Calculated properties

Calculations on Au3In (Pm-3m, #221) with hybrid DFT (HSE06) yield a volume of the conventional unit cell of 73.72 Å³, a number of atoms in the cell of 4 and a volume per atom of 18.43 Å³.
Calculations on Li2HgSBr2 (Cmc2_1, #36) with r²SCAN+rVV10 yield a unit cell volume (24 atoms) of 601.2 Å³.
Calculations on La3PtGa5 (P-62m, #189) with PET-OMat-S (machine-learned potential) yield a unit cell volume (Z = 1) of 206.4 Å³.
Calculations on HgGa2Te2 (P-6m2, #187) with r²SCAN+rVV10 yield a unit cell volume of 156.5 Å³, a number of atoms in the cell of 5 and a volume per atom of 31.30 Å³.
Calculations on Pb3Lu2Te2O12 (P1, #1) with DFT (PBE) yield a unit cell volume (Z = 1) of 281.6 Å³.
Calculations on Ta2C (P-31m, #162) with LAK yield a unit cell volume (Z = 3) of 127.3 Å³.
Calculations on elpasolite Cs2NaDyBr6 with r²SCAN+rVV10 yield a volume of the conventional unit cell (40 atoms) of 1406 Å³ and a volume per atom of 35.15 Å³.
Calculations on K2NbTlPo4 (I-42m, #121) with r²SCAN+rVV10 yield a conventional cell volume of 618.9 Å³ and a number of formula units Z of 2.